Computed values

Task: estimate the r²SCAN result for ScFe₄B₂ (space group Cmmm).
Answer: bulk modulus B 166 GPa

Task: estimate the r2SCAN + SOC result for mobile holes (h⁺) in Ca₂VN₃ (space group C2/c).
Answer: thermopower at 600 K for a doping level of 1e+18 cm⁻³ 726 μV/K, thermopower at 600 K for a doping level of 1e+19 cm⁻³ 527 μV/K, thermopower at 600 K for a doping level of 1e+20 cm⁻³ 331 μV/K and thermopower at 600 K for a doping level of 1e+21 cm⁻³ 144 μV/K

Q: What does EAM (force field) give for L12 PdCu₃ (space group Pm3̄m) (at a pressure of 3 GPa) (remark: without LO-TO splitting)?
A: The maximum zone-center phonon frequency (no LO-TO splitting) is 265 cm⁻¹.

Task: estimate the PBEsol + SOC result for HfSn (space group P2₁3).
Answer: λ 1.12, share of the total EPC constant due to the three lowest-frequency phonon branches 44 %, superconducting critical temperature T_c 5.5 K, T_c (anisotropic) 5.7 K, critical temperature T_c estimated with McMillan's equation 5.2 K and Tc (Allen-Dynes) 5.7 K

Task: estimate the r²SCAN result for a (100)-oriented La₂W₂O₉ surface (space group P1̄) (terminated by O over La).
Answer: surface energy σ 0.62 J m⁻²

Q: What does r2SCAN with HSE06 band edges give for a C-on-O substitution in Li₂HfO₃ (space group C2/c) (8f (0.23, 0.42, 0.51), growth conditions giving the lowest defect formation energy) (remark: further charges may be stable)?
A: The formation energy with the Fermi level at midgap is 4.38 eV.

Q: What does r2SCAN+rVV10 give for RbHoCdSe3 (space group Cmcm)?
A: The G is 18 GPa and the Young's modulus is 44 GPa.

Task: estimate the Meep, on r2SCAN+rVV10 with the gap of HSE06 result for Cs₂ZnSnTe₄ (space group I4̄2m).
Answer: extinction ratio of the wire-grid polariser at a wavelength of 365 nm 7.5 dB and 365 nm transmittance as a wire-grid polarizer 82 %

Task: estimate the r2SCAN+U result for Mo17O47 (space group P1).
Answer: Mo 4d projected DOS at the Fermi level (states/eV per Mo atom) 0.16 and O 2p projected DOS at the Fermi level (states/eV per O atom) 0.027

Q: What does r²SCAN give for MgCu₄As₂ (space group P4₂/mnm)?
A: The magnitude of e²qQ/h at the Cu site is 7.76 MHz, the highest pure quadrupole resonance frequency of copper is 3.99 MHz, the main component V_zz of the EFG tensor at As is -6.30 ×10²¹ V/m², the As quadrupolar asymmetry parameter η_Q is 0.55, the magnitude of e²qQ/h at the As site is 47.4 MHz and the highest pure quadrupole resonance frequency of arsenic is 24.8 MHz.

Task: estimate the r2SCAN + SOC result for AgBiS₂ (space group R3̄m) (remark: The undoped crystal's own electrons and holes change the coefficient by 10 μV/K or more up to 10¹⁹ per cm³ at 600 K and up to 10²⁰ at 900 K, and the second set's often at heavier doping and lower temperature too. Those values hang on the gap, and on giving electrons and holes the same relaxation time. r2SCAN usually makes a gap too narrow. HSE06 gives these bands a gap of 0.67 eV).
Answer: ratio of electrical conductivity to relaxation time at 300 K without doping 0.0025 ×10¹⁸ per Ω m s, ratio of electrical conductivity to relaxation time at 600 K without doping 0.31 ×10¹⁸ per Ω m s and ratio of electrical conductivity to relaxation time at 900 K without doping 2.0 ×10¹⁸ per Ω m s

Q: What does PET-OMat-S (machine-learned potential) give for FeCo₁₀Ni (space group Pmm2)?
A: The bulk modulus B is 109 GPa.

Q: What does r2SCAN+rVV10 give for C8H10N16O5 (space group C2/c)?
A: The electron mass parallel to the b-axis is 3.1 m_e and the m_e*[100] is 9.5 m_e.

Task: estimate the PET-OMat-S (machine-learned potential) result for Ta₅Hf₄Ni (space group P4/mmm).
Answer: volume 19.2 Å³/atom

Task: estimate the r²SCAN result for AgBeAsO4 (space group I-4).
Answer: main component V_zz of the EFG tensor at As 0.42 ×10²¹ V/m², As quadrupolar asymmetry parameter η_Q 0.00, magnitude of e²qQ/h at the As site 3.13 MHz, highest pure quadrupole resonance frequency of arsenic 1.57 MHz, main component V_zz of the EFG tensor at O 12.9 ×10²¹ V/m² and O quadrupolar asymmetry parameter η_Q 0.24

Task: estimate the r²SCAN result for CaRu2As2 (space group I4/mmm).
Answer: average net Bader charge per Ca atom 1.44 e, average net Bader charge per Ru atom -0.33 e and average net Bader charge per As atom -0.39 e